DFT results

With r2SCAN, we obtain for an isolated Ga solute atom in monoclinic Nb₆C₅ (remark: it replaces C) a heat of solution at saturation of 2.79 eV and a change of volume of 10.6 Å³ per solute atom. With r2SCAN+rVV10, we obtain for C₈H₁₃I₂NO (space group P2₁) an elastic constant (C11) of 24.1 GPa, an elastic constant (C12) of 6.3 GPa, an elastic constant (C13) of 13.6 GPa, an elastic constant (C22) of 17.1 GPa, an elastic constant (C23) of 2.6 GPa and an elastic constant (C33) of 18.4 GPa. Calculations on cubic CoSi(100) with a rutile IrO₂(110) overlayer with r2SCAN+rVV10 yield a work of separation of 2.77 J/m², a shortest distance across of 1.68 Å and a contact potential of 1.41 eV. With r2SCAN, we obtain for a small electron polaron in double perovskite Ca₂ScSbO₆ a trapping energy of 0.60 eV, a level below conduction band of 1.94 eV, a distortion energy of 1.34 eV and a hopping barrier of 0.47 eV.